Calculated properties

When the point defect Cl_O in triclinic H1 O8 P2 Rb1 Zn2 (P-1) (site 2i at 0.46 0.73 0.98) is calculated with r2SCAN with HSE06 band edges, the zero phonon line (hole capture at charge -1) is 3.34 eV, the relaxation energy (hole capture at charge -1) is 1.89 eV, the mean phonon energy (hole capture at charge -1) is 41 meV, the classical barrier to nonradiative capture (hole capture at charge -1) is 0.28 eV, the emission peak if radiative (hole capture at charge -1) is 1.45 eV and the emission width at 300 K (hole capture at charge -1) is 0.81 eV.
When interstitial O in H-LaBO3 (P21/m) is calculated with r2SCAN with HSE06 band edges (remark: further charges may be stable), the zero phonon line (electron capture at charge 0) is 4.32 eV.
When the point defect Zr_Y in orthorhombic Al1 Sr2 Te5 Y1 (Cmc2₁) is calculated with r2SCAN+rVV10 with HSE06 band edges (remark: further charges may be stable), the zero phonon line (hole capture at charge 0) is 1.17 eV, the relaxation energy (hole capture at charge 0) is 0.22 eV, the mean phonon energy (hole capture at charge 0) is 18 meV, the lower bound on the Huang Rhys factor (hole capture at charge 0) is 12.5, the classical barrier to nonradiative capture (hole capture at charge 0) is 1.00 eV and the emission peak if radiative (hole capture at charge 0) is 0.94 eV.
We ran r2SCAN with HSE06 band edges on F on S's site in CuMg2InS4 (I-42m) and found that its zero phonon line (hole capture at charge 0) is 1.48 eV, its relaxation energy (hole capture at charge 0) is 0.61 eV, its mean phonon energy (hole capture at charge 0) is 22 meV, its lower bound on the Huang Rhys factor (hole capture at charge 0) is 28.5, its classical barrier to nonradiative capture (hole capture at charge 0) is 0.30 eV and its emission peak if radiative (hole capture at charge 0) is 0.86 eV.
We ran r2SCAN with HSE06 band edges on the point defect N_O in trigonal Ba1 Ca2 Mg1 O8 Si2 (P-3) (site 6g at 0.12 0.35 0.68) and found that its zero phonon line (electron capture at charge 0) is 4.34 eV, its relaxation energy (electron capture at charge 0) is 1.28 eV, its mean phonon energy (electron capture at charge 0) is 73 meV, its lower bound on the Huang Rhys factor (electron capture at charge 0) is 17.7 and its emission peak if radiative (electron capture at charge 0) is 3.06 eV.
When Te vacancy in Ga2TeS2 (I41md) is calculated with r2SCAN+rVV10 with HSE06 band edges (remark: further charges may be stable), the zero phonon line (hole capture at charge -1) is 1.71 eV, the relaxation energy (hole capture at charge -1) is 0.50 eV, the mean phonon energy (hole capture at charge -1) is 26 meV, the lower bound on the Huang Rhys factor (hole capture at charge -1) is 19.4, the classical barrier to nonradiative capture (hole capture at charge -1) is 0.74 eV and the emission peak if radiative (hole capture at charge -1) is 1.21 eV.
We ran r2SCAN with HSE06 band edges on the point defect V_F in tetragonal ordered Sr₀.₅Ca₀.₅MgF₄ (I-4) (site 8g at 0.18 0.75 0.83) (remark: From another starting structure this defect rearranged the whole cell, so a lower form exists, its energies are upper limits, and its levels may be wrong) and found that its zero phonon line (hole capture at charge 0) is 7.61 eV, its relaxation energy (hole capture at charge 0) is 2.58 eV, its mean phonon energy (hole capture at charge 0) is 36 meV, its lower bound on the Huang Rhys factor (hole capture at charge 0) is 70.8, its classical barrier to nonradiative capture (hole capture at charge 0) is 2.45 eV and its emission peak if radiative (hole capture at charge 0) is 5.03 eV.
We ran HSE on Sb vacancy in GaAlSb2 (P-4m2) and found that its zero phonon line (hole capture at charge 0) is 0.64 eV, its relaxation energy (hole capture at charge 0) is 0.34 eV, its mean phonon energy (hole capture at charge 0) is 15 meV, its lower bound on the Huang Rhys factor (hole capture at charge 0) is 22.2 and its classical barrier to nonradiative capture (hole capture at charge 0) is 0.07 eV.
We ran r2SCAN with HSE06 band edges on the point defect K_Ba in paralstonite Ba₀.₅Ca₀.₅CO₃ (remark: further charges may be stable) and found that its zero phonon line (electron capture at charge 0) is 4.53 eV, its relaxation energy (electron capture at charge 0) is 1.12 eV, its mean phonon energy (electron capture at charge 0) is 71 meV, its lower bound on the Huang Rhys factor (electron capture at charge 0) is 15.8, its classical barrier to nonradiative capture (electron capture at charge 0) is 2.58 eV and its emission peak if radiative (electron capture at charge 0) is 3.41 eV.
When Be on B's site in CaB4S7 (Pmn21) (site 4b at 0.25 0.17 0.39) is calculated with r2SCAN with HSE06 band edges (remark: further charges may be stable), the zero phonon line (electron capture at charge 0) is 3.14 eV, the relaxation energy (electron capture at charge 0) is 0.58 eV, the mean phonon energy (electron capture at charge 0) is 46 meV, the lower bound on the Huang Rhys factor (electron capture at charge 0) is 12.6, the classical barrier to nonradiative capture (electron capture at charge 0) is 2.80 eV and the emission peak if radiative (electron capture at charge 0) is 2.56 eV.
We ran r2SCAN with HSE06 band edges on Al on Sn's site in Sr4Hf3SnO12 (P-1) (remark: further charges may be stable) and found that its zero phonon line (electron capture at charge 0) is 4.85 eV, its relaxation energy (electron capture at charge 0) is 1.16 eV, its mean phonon energy (electron capture at charge 0) is 56 meV, its lower bound on the Huang Rhys factor (electron capture at charge 0) is 20.8, its classical barrier to nonradiative capture (electron capture at charge 0) is 2.92 eV and its emission peak if radiative (electron capture at charge 0) is 3.68 eV.
We ran r2SCAN with HSE06 band edges on the point defect Hᵢ in maricite-type AgMgVO₄ and found that its zero phonon line (hole capture at charge 0) is 2.76 eV, its relaxation energy (hole capture at charge 0) is 0.70 eV, its mean phonon energy (hole capture at charge 0) is 77 meV, its lower bound on the Huang Rhys factor (hole capture at charge 0) is 9.1, its classical barrier to nonradiative capture (hole capture at charge 0) is 1.50 eV and its emission peak if radiative (hole capture at charge 0) is 2.06 eV.
We ran r2SCAN with HSE06 band edges on the point defect Oᵢ in rhombohedral perovskite LaGaO₃ (remark: further charges may be stable) and found that its zero phonon line (hole capture at charge -2) is 2.76 eV, its relaxation energy (hole capture at charge -2) is 1.67 eV, its emission peak if radiative (hole capture at charge -2) is 1.09 eV and its emission width at 300 K (hole capture at charge -2) is 0.74 eV.
We ran r2SCAN with HSE06 band edges on Al on Be's site in KBePO4 (Pna21) and found that its zero phonon line (hole capture at charge -1) is 5.18 eV, its relaxation energy (hole capture at charge -1) is 2.82 eV, its emission peak if radiative (hole capture at charge -1) is 2.37 eV and its emission width at 300 K (hole capture at charge -1) is 0.99 eV.
When the point defect Tb_Ca in orthorhombic Ca1 N2 Si1 (Pbca) (site 8c at 0.15 0.23 0.19) is calculated with r2SCAN with HSE06 band edges (remark: further charges may be stable), the zero phonon line (hole capture at charge 0) is 3.86 eV, the relaxation energy (hole capture at charge 0) is 0.64 eV, the mean phonon energy (hole capture at charge 0) is 69 meV, the lower bound on the Huang Rhys factor (hole capture at charge 0) is 9.4, the classical barrier to nonradiative capture (hole capture at charge 0) is 4.04 eV and the emission peak if radiative (hole capture at charge 0) is 3.22 eV.
When Ti on Mg's site in La2MgTiO6 (P21/c) is calculated with r2SCAN with HSE06 band edges, the zero phonon line (hole capture at charge +1) is 3.92 eV, the relaxation energy (hole capture at charge +1) is 0.70 eV, the mean phonon energy (hole capture at charge +1) is 77 meV, the lower bound on the Huang Rhys factor (hole capture at charge +1) is 9.0, the classical barrier to nonradiative capture (hole capture at charge +1) is 3.74 eV and the emission peak if radiative (hole capture at charge +1) is 3.23 eV.
When the point defect Oᵢ in aragonite CaCO₃ is calculated with r2SCAN with HSE06 band edges, the zero phonon line (electron capture at charge -1) is 3.22 eV, the relaxation energy (electron capture at charge -1) is 2.05 eV, the mean phonon energy (electron capture at charge -1) is 91 meV, the lower bound on the Huang Rhys factor (electron capture at charge -1) is 22.7 and the classical barrier to nonradiative capture (electron capture at charge -1) is 0.16 eV.
We ran r2SCAN with HSE06 band edges on N on Si's site in gamma-Si3N4 (Fd-3m) (site 8a at 0.12 0.12 0.12) (remark: further charges may be stable) and found that its zero phonon line (hole capture at charge -1) is 2.45 eV, its relaxation energy (hole capture at charge -1) is 1.08 eV, its mean phonon energy (hole capture at charge -1) is 50 meV, its lower bound on the Huang Rhys factor (hole capture at charge -1) is 21.5, its classical barrier to nonradiative capture (hole capture at charge -1) is 0.43 eV and its emission peak if radiative (hole capture at charge -1) is 1.37 eV.
We ran r2SCAN with HSE06 band edges on the point defect V_Mg in trigonal ordered Mg₀.₂Zn₀.₈S (P3m1) (site 1a at 0 0 0) and found that its zero phonon line (electron capture at charge -1) is 2.16 eV, its relaxation energy (electron capture at charge -1) is 0.36 eV, its mean phonon energy (electron capture at charge -1) is 43 meV, its lower bound on the Huang Rhys factor (electron capture at charge -1) is 8.5, its classical barrier to nonradiative capture (electron capture at charge -1) is 2.23 eV and its emission peak if radiative (electron capture at charge -1) is 1.80 eV.
We ran DD-RSH-CAM on the point defect Gaᵢ in wurtzite GaN (P6₃mc) (remark: further charges may be stable) and found that its zero phonon line (hole capture at charge +2) is 2.53 eV, its relaxation energy (hole capture at charge +2) is 0.72 eV, its mean phonon energy (hole capture at charge +2) is 70 meV, its lower bound on the Huang Rhys factor (hole capture at charge +2) is 10.3, its classical barrier to nonradiative capture (hole capture at charge +2) is 1.13 eV and its emission peak if radiative (hole capture at charge +2) is 1.81 eV.
We ran r2SCAN with HSE06 band edges on the point defect Co_Mg in monoclinic Mg5 O6 Zn1 (C2/m) (site 2a at 0 0 0) (remark: further charges may be stable) and found that its zero phonon line (hole capture at charge -1) is 4.45 eV, its relaxation energy (hole capture at charge -1) is 1.12 eV, its mean phonon energy (hole capture at charge -1) is 77 meV, its lower bound on the Huang Rhys factor (hole capture at charge -1) is 14.6, its classical barrier to nonradiative capture (hole capture at charge -1) is 2.48 eV and its emission peak if radiative (hole capture at charge -1) is 3.33 eV.
When the point defect Liᵢ in orthorhombic I2 O6 Pd1 (Pbca) is calculated with r2SCAN+rVV10 with HSE06 band edges (remark: further charges may be stable), the zero phonon line (hole capture at charge 0) is 2.11 eV, the relaxation energy (hole capture at charge 0) is 0.56 eV, the mean phonon energy (hole capture at charge 0) is 71 meV, the lower bound on the Huang Rhys factor (hole capture at charge 0) is 8.0, the classical barrier to nonradiative capture (hole capture at charge 0) is 1.06 eV and the emission peak if radiative (hole capture at charge 0) is 1.55 eV.
We ran r2SCAN with HSE06 band edges on the point defect S_O in triclinic Ba2 Na2 O2 S4 U1 (P-1) and found that its zero phonon line (electron capture at charge +1) is 2.05 eV, its relaxation energy (electron capture at charge +1) is 0.74 eV, its mean phonon energy (electron capture at charge +1) is 26 meV, its lower bound on the Huang Rhys factor (electron capture at charge +1) is 29.0, its classical barrier to nonradiative capture (electron capture at charge +1) is 0.58 eV and its emission peak if radiative (electron capture at charge +1) is 1.31 eV.
We ran r2SCAN with HSE06 band edges on Cu on Tb's site in Tb3CuSnS7 (P63) and found that its zero phonon line (hole capture at charge -2) is 1.28 eV.